crystal	space group	theory	result
ZrTi₂Si₂	P4/mbm	HSE06	unit cell volume (10 atoms) 161.4 Å³
Sb₂S₂Se	Immm	PBEsol	unit cell volume (Z = 2) 264.1 Å³
SnSi3	Pmn21	LDA	unit cell volume 179.8 Å³; number of formula units Z 2
ZnSnO3	Pnc2	HSE06	unit cell volume (Z = 4) 220.5 Å³
Ca₄BiS₂I	I4/mmm	LDA	unit cell volume (Z = 2) 430.8 Å³; volume per atom 26.92 Å³
LaNiIn	P6̄2m	vdW-DF2	unit cell volume (Z = 3) 223.5 Å³
Cr₄GeC₂As	P6̄m2	MACE-MPA-0 (machine-learned potential)	unit cell volume 89.07 Å³; number of atoms in the cell 8; volume per atom 11.13 Å³
bismuth tungstate (Bi₂WO₆)	Pca2₁	r²SCAN	unit cell volume (Z = 4) 499.3 Å³; volume per atom 13.87 Å³
VMnAl	I4mm	HISS	unit cell volume 74.36 Å³; number of atoms in the cell 6
strontium hexafluorotitanate (SrTiF₆)	R3̄m	PET-MAD-S 1.6+D3(BJ) (machine-learned potential)	unit cell volume (hexagonal axes) 305.7 Å³; number of atoms in the cell 24
MgZn4S4Te	Imm2	PBEsol	unit cell volume 430.6 Å³; number of formula units Z 2; volume per atom 21.53 Å³
EuPdSb	Pnma	r²SCAN	unit cell volume (Z = 4) 285.2 Å³